DFT results

cubic Sn2Ni (space group Fm-3m)
functional: DFT (LDA)
unit-cell volume: 231.5 Å³
number of formula units Z: 4

tetragonal CdHgSe2 (space group P-4m2)
functional: r²SCAN+rVV10
unit-cell volume: 114.8 Å³
number of formula units Z: 1

Ba2RuTaO6 (space group P4/mmm)
functional: AM05
unit-cell volume: 132.1 Å³
number of atoms in the cell: 10

trigonal ordered Mg0.5Zn0.5Te (space group P3m1)
functional: DFT-PBEsol
unit-cell volume: 122.3 Å³
number of atoms in the cell: 4

monoclinic Th(C2O4)2·2H2O (space group C2/c)
functional: r²SCAN+rVV10
unit-cell volume (Z = 4): 826.1 Å³

cubic Ni6PtFe (space group Fm-3m)
functional: EAM (force field)
unit-cell volume (32 atoms): 354.2 Å³

CrB-type tantalum monoboride
functional: MS0
unit-cell volume (8 atoms): 88.64 Å³

rhombohedral Ca2LiNaI6 (space group R3)
functional: DFT (r2SCAN)
unit-cell volume (hexagonal axes): 1127 Å³
number of formula units Z: 3